## crystalline Ag3Ti/amorphous ZrO2, with 4.5 interfacial O atoms per nm²
DFT (r2SCAN) results
remark: a learned potential made the glass
work function of the metal surface exposed by separating the interface: 4.704 eV
work of separation W_sep without relaxation: 3.230 J/m2

## FrCmTe2 (R-3m)
r²SCAN+rVV10 shifted to the HSE06 gap results
refractive index in the long-wavelength limit: 2.54
electronic dielectric constant: 6.46
index of refraction at 589 nm: 2.95
long-wavelength birefringence: 0.127
589 nm birefringence: 0.401
direct absorption onset at α = 1 μm⁻¹: 2.15 eV

## Ga7Te10 (R32)
DD-RSH-CAM with spin-orbit coupling results
computed Eg^dir − Eg (DD-RSH-CAM): 0.09 eV

## Co2NbRu (P4/mmm)
BEEF-vdW results
electronic DOS in a window of about ±0.2 eV centered on the Fermi energy: 1.087 states/eV per atom
⟨vF⟩: 3.156 10⁵ m/s
Voigt–Reuss–Hill shear modulus: 120.9 GPa
Young's modulus E in the Hill approximation: 309.7 GPa
elastic stiffness coefficient c11: 338.7 GPa
elastic stiffness coefficient c12: 208.7 GPa

## La5YN6 (C2/m), electrons
HSE06 with spin–orbit coupling results
absolute Seebeck coefficient S(T = 600 K) at doping level N = 1e+18 cm⁻³: -539 uV/K
absolute Seebeck coefficient S(T = 600 K) at doping level N = 1e+19 cm⁻³: -346 uV/K
absolute Seebeck coefficient S(T = 600 K) at doping level N = 1e+20 cm⁻³: -163 uV/K
absolute Seebeck coefficient S(T = 600 K) at doping level N = 1e+21 cm⁻³: -45 uV/K

## Ag2GeHgSe3Te (Cm)
r²SCAN+rVV10 results
4d orbital population per Ag atom (occupied states): 9.8
DOS-weighted average of E − EF over occupied Ag 4d states: -3.81 eV
5d orbital population per Hg atom (occupied states): 10
DOS-weighted average of E − EF over occupied Hg 5d states: -7.13 eV
4s orbital population per Ge atom (occupied states): 1.3
DOS-weighted average of E − EF over occupied Ge 4s states: -10.02 eV

## Au4MgSc3 (Im-3m), spin-orbit: if heavy
the Boltzmann equation for a metal (on r²SCAN's electron-phonon coupling, with PBEsol's spin-orbit correction) results
intrinsic (phonon-limited) resistivity ρe-ph at T = 300 K (r²SCAN plus SOC correction, if any): 51.72 μΩ-cm
minimum over directions of the phonon-limited resistivity ρ at 300 K (r2SCAN, with SOC correction if any): 51.72 μΩ-cm
ρ_max/ρ_min over directions (r2SCAN, SOC-corrected where applicable): 1.00
electronic mean free path ℓ at T = 300 K from r²SCAN, with any spin–orbit coupling correction included: 2.1 nm
electron momentum relaxation time at 300 K (Drude model): 3.0 fs
r2SCAN square-wire resistivity ρ (w = 8 nm, T = 300 K, any SOC correction included): 58.4 μΩ-cm

## Se3Si2 (R-3m)
hybrid DFT (HSE06) results
electronic DOS in a window of about ±0.2 eV centered on the Fermi energy: 0.256 states/eV per atom

## HfGeO4(001)/ferroelectric orthorhombic HfO2(100) stack
r²SCAN+rVV10 results
work per unit area to separate the interface into two free surfaces: 3.36 J/m2
d_min (film–substrate): 2.11 Å
interfacial dipole energy: -0.398 eV

## Ir5MnNb2 (Amm2)
DFT (r2SCAN) results
Fermi-level DOS including spin-orbit effects: 0.38 per eV per atom
atomization energy per atom with SOC: 6.59 eV atom⁻¹

## NbZr2 (C2/m)
DFT (r2SCAN) results
average Bader volume per Zr atom: 19.5 Å^3
average Bader volume per Nb atom: 25.3 Å^3

## Ba2SiSe4 (P21/m), Br on Se's site, site 2e at 0.64 0.25 0.95
r²SCAN+rVV10 with HSE06 band edges results
no. of unpaired e⁻ (charge +1): 0.00
no. of unpaired e⁻ (charge 0): 1
no. of unpaired e⁻ (charge -1): 0.00